NbCo$_{4}$Ga (F$\bar{4}$3m, No. 216) by DFT-r2SCAN -> net moment 6.03 μB/formula unit
L12 LaSn3 (Pm-3m) by r2SCAN+rVV10 -> net moment 0.00 μB/formula unit
KNa$_{2}$Li(SO$_{4}$)$_{2}$ (P3, No. 143) by DFT-r2SCAN -> net moment 0.00 μB/formula unit
C15 GdFe$_{2}$ (Fd$\bar{3}$m, No. 227) by PBE0 -> net moment 3.19 μB/formula unit
Cs$_{2}$BeHfO$_{4}$ (I$\bar{4}$, No. 82) by DFT-r2SCAN -> net moment 0.00 μB/formula unit
GaOCl (Pca21) by HSE06+D3 -> net moment 0.00 μB/formula unit
Os$_{3}$PtAl$_{4}$ (P4/mmm, No. 123) by DFT-r2SCAN -> net moment 0.00 μB/formula unit
BaCo2Si (Pmmn) by DFT-PBEsol (remark: another spin order may be lower) -> net moment 1.63 μB/formula unit
B2 ScAl by r2SCAN+rVV10 -> net moment 0.00 μB/formula unit
Sr$_{2}$TaP$_{2}$ (Cm, No. 8) by DFT-r2SCAN (remark: the magnetic order is undecided) -> net moment 0.1 μB/formula unit
CuGe$_{2}$Sb$_{2}$ (Pm, No. 6) by r2SCAN+rVV10 -> net moment 0.00 μB/formula unit
ThSnOS$_{2}$ (Cmcm, No. 63) by r2SCAN+rVV10 -> net moment 0.00 μB/formula unit
zirconium oxide (Pnma, No. 62) by DFT-PBE -> net moment 0.00 μB/formula unit
Sr$_{2}$BeP$_{2}$ (Cmc2$_{1}$, No. 36) by DFT-HSE06 -> net moment 0.00 μB/formula unit
hexagonal rubidium antimonide (P6$_{3}$/mmc, No. 194) by HSEsol -> net moment 0.00 μB/formula unit
LiSmS2 (P-3m1) by vdW-DF-cx (remark: 4f moments left out) -> net moment 0.00 μB/formula unit